Task: estimate the DFT-PBEsol result for AgCu3Au3In (space group P-6m2).
Answer: unit cell volume (Z = 1) 124.1 Å³ and volume per atom 15.52 Å³

Task: estimate the r2SCAN+rVV10 result for KPb$_2$Cl$_5$ (space group I4/mcm, tetragonal).
Answer: cell volume 856.6 Å³ and number of formula units Z 4

Q: What does DFT (LDA) give for KAlSiO$_4$ (space group I$\bar{4}$, tetragonal)?
A: The unit-cell volume is 207.3 Å³ and the number of atoms in the cell is 14.

Q: What does r2SCAN+rVV10 give for BaLa$_2$O$_4$ (space group Fd$\bar{3}$m, cubic)?
A: The volume of the conventional unit cell is 1144 Å³, the number of atoms in the cell is 56 and the volume per atom is 20.42 Å³.

Task: estimate the DFT (r2SCAN) result for Rb$_3$PbLa$_4$Ta$_5$O$_{21}$ (space group P2$_1$/m, monoclinic).
Answer: volume of the unit cell 1135 Å³ and number of formula units Z 2

Q: What does DFT (r2SCAN) give for MgPd$_4$Zn$_2$Ga (space group Cmmm, orthorhombic)?
A: The unit cell volume is 693.4 Å³ and the number of atoms in the cell is 48.

Q: What does hybrid DFT (HSE06) give for Cs$_2$LaIO$_6$ (space group Fm$\bar{3}$m, cubic)?
A: The cell volume V is 656.8 Å³ and the number of atoms in the cell is 40.

Task: estimate the hybrid DFT (HSE06) result for Sr$_3$SiS (space group Pm$\bar{3}$m, cubic).
Answer: cell volume (5 atoms) 172.9 Å³ and volume per atom 34.59 Å³

Q: What does r2SCAN+rVV10 give for Y$_4$CSn$_2$ (space group I4/mmm, tetragonal)?
A: The cell volume (14 atoms) is 362.0 Å³.

Q: What does DFT (r2SCAN) give for SrCu$_2$P$_4$ (space group I4/mmm, tetragonal)?
A: The cell volume (14 atoms) is 258.4 Å³ and the volume per atom is 18.46 Å³.

Q: What does rev-vdW-DF2 give for AlSeF$_7$ (space group P$\bar{1}$, triclinic)?
A: The unit cell volume is 264.2 Å³ and the number of atoms in the cell is 18.

Task: estimate the DFT-PBEsol result for Ta2Ni5Pd5 (space group Pmmm).
Answer: cell volume 158.8 Å³ and number of formula units Z 1

Task: estimate the DFT-PBEsol result for Ba$_2$Ag$_4$InSi$_3$ (space group P$\bar{4}$m2, tetragonal).
Answer: cell volume (Z = 1) 221.6 Å³ and volume per atom 22.16 Å³

Q: What does PBE+U give for Mg$_3$Eu$_4$Ga$_2$Sn$_3$ (space group P6$_3$/mmc, hexagonal)?
A: The cell volume is 672.5 Å³ and the number of formula units Z is 2.

Task: estimate the r2SCAN+D3(BJ) result for CsMg$_3$CdP$_3$ (space group Pmm2, orthorhombic).
Answer: volume of the conventional unit cell (8 atoms) 197.9 Å³

Q: What does r2SCAN+rVV10 give for Sc$_2$MoO$_6$ (space group P312, trigonal)?
A: The volume of the conventional unit cell (Z = 1) is 103.7 Å³.